cubic Ca3SbCl3 (Pm-3m) by r2SCAN, harmonic -> ratio of upper to lower edge energy of the lowest-energy phonon gap with the r2SCAN meta-GGA (taken as 1 if gapless) 1.23, zero-point energy E_ZP from r2SCAN phonons 23.6 meV atom⁻¹, lattice vibrational entropy (r2SCAN, T = 298 K) 285.6 J/(mol K)
monoclinic BiSb7O19 (Pc) by r2SCAN, harmonic -> ratio of upper to lower edge energy of the lowest-energy phonon gap with the r2SCAN meta-GGA (taken as 1 if gapless) 1, zero-point energy E_ZP from r2SCAN phonons 72.9 meV atom⁻¹, lattice vibrational entropy (r2SCAN, T = 298 K) 483 J/(mol K)
LiNbO3-type MgSnO3 by r2SCAN, harmonic -> ratio of upper to lower edge energy of the lowest-energy phonon gap with the r2SCAN meta-GGA (taken as 1 if gapless) 1.16, zero-point energy E_ZP from r2SCAN phonons 71.7 meV atom⁻¹, lattice vibrational entropy (r2SCAN, T = 298 K) 80.0 J/(mol K)
TiTaN (P4/nmm) by r2SCAN, harmonic -> ratio of upper to lower edge energy of the lowest-energy phonon gap with the r2SCAN meta-GGA (taken as 1 if gapless) 1.37, zero-point energy E_ZP from r2SCAN phonons 60.7 meV atom⁻¹, lattice vibrational entropy (r2SCAN, T = 298 K) 66.3 J/(mol K)
tetragonal ScTi2Ru3 (P4/mmm) by r2SCAN, harmonic -> ratio of upper to lower edge energy of the lowest-energy phonon gap with the r2SCAN meta-GGA (taken as 1 if gapless) 1, zero-point energy E_ZP from r2SCAN phonons 38.6 meV atom⁻¹, lattice vibrational entropy (r2SCAN, T = 298 K) 163.2 J/(mol K)
double perovskite Ba2MgWO6 (Fm-3m) by r2SCAN, harmonic -> ratio of upper to lower edge energy of the lowest-energy phonon gap with the r2SCAN meta-GGA (taken as 1 if gapless) 1.06, zero-point energy E_ZP from r2SCAN phonons 60.0 meV atom⁻¹, lattice vibrational entropy (r2SCAN, T = 298 K) 220 J/(mol K)
rhombohedral Mn3Co4Ge (R-3m) by r2SCAN, harmonic -> ratio of upper to lower edge energy of the lowest-energy phonon gap with the r2SCAN meta-GGA (taken as 1 if gapless) 1, zero-point energy E_ZP from r2SCAN phonons 42.3 meV atom⁻¹, lattice vibrational entropy (r2SCAN, T = 298 K) 199.2 J/(mol K)
orthorhombic TiMoSi4 (F222) by r2SCAN, harmonic -> ratio of upper to lower edge energy of the lowest-energy phonon gap with the r2SCAN meta-GGA (taken as 1 if gapless) 1, zero-point energy E_ZP from r2SCAN phonons 53.9 meV atom⁻¹, lattice vibrational entropy (r2SCAN, T = 298 K) 120.0 J/(mol K)
CoNiBe2 (Fm-3m) by r2SCAN, harmonic -> ratio of upper to lower edge energy of the lowest-energy phonon gap with the r2SCAN meta-GGA (taken as 1 if gapless) 1.69, zero-point energy E_ZP from r2SCAN phonons 68.9 meV atom⁻¹, lattice vibrational entropy (r2SCAN, T = 298 K) 66.0 J/(mol K)
trigonal Sc2TiN3 (P-3m1) by r2SCAN, harmonic -> ratio of upper to lower edge energy of the lowest-energy phonon gap with the r2SCAN meta-GGA (taken as 1 if gapless) 1, zero-point energy E_ZP from r2SCAN phonons 73.0 meV atom⁻¹, lattice vibrational entropy (r2SCAN, T = 298 K) 87.0 J/(mol K)
chalcopyrite BeSnAs2 (I-42d) by r2SCAN+rVV10, harmonic -> ratio of upper to lower edge energy of the lowest-energy phonon gap with the r2SCAN meta-GGA (taken as 1 if gapless) 1.87, zero-point energy E_ZP from r2SCAN phonons 44.7 meV atom⁻¹, lattice vibrational entropy (r2SCAN, T = 298 K) 114.8 J/(mol K)
LaPt3Al2 (P6/mmm) by r2SCAN, harmonic -> ratio of upper to lower edge energy of the lowest-energy phonon gap with the r2SCAN meta-GGA (taken as 1 if gapless) 1.33, zero-point energy E_ZP from r2SCAN phonons 30.8 meV atom⁻¹, lattice vibrational entropy (r2SCAN, T = 298 K) 220.8 J/(mol K)
rhombohedral Sr2Zr7O16 (R-3) by r2SCAN, harmonic -> ratio of upper to lower edge energy of the lowest-energy phonon gap with the r2SCAN meta-GGA (taken as 1 if gapless) 1.04, zero-point energy E_ZP from r2SCAN phonons 65.2 meV atom⁻¹, lattice vibrational entropy (r2SCAN, T = 298 K) 468 J/(mol K)
Ac2TeSe (R-3m) by r2SCAN+rVV10, harmonic -> ratio of upper to lower edge energy of the lowest-energy phonon gap with the r2SCAN meta-GGA (taken as 1 if gapless) 1.28, zero-point energy E_ZP from r2SCAN phonons 18.6 meV atom⁻¹, lattice vibrational entropy (r2SCAN, T = 298 K) 184.8 J/(mol K)
monoclinic TlBaMg3V3O12 (C2/c) by r2SCAN, harmonic -> ratio of upper to lower edge energy of the lowest-energy phonon gap with the r2SCAN meta-GGA (taken as 1 if gapless) 1.09, zero-point energy E_ZP from r2SCAN phonons 68.6 meV atom⁻¹, lattice vibrational entropy (r2SCAN, T = 298 K) 422 J/(mol K)
triclinic Ag2CrF8 (P-1) by harmonic phonons (r2SCAN, with PBEsol+U's Born charges) -> ratio of upper to lower edge energy of the lowest-energy phonon gap with the r2SCAN meta-GGA (taken as 1 if gapless) 1.05, zero-point energy E_ZP from r2SCAN phonons 50.2 meV atom⁻¹, lattice vibrational entropy (r2SCAN, T = 298 K) 305 J/(mol K), r2SCAN harmonic phonon heat capacity at 298 K 231 J/(mol K)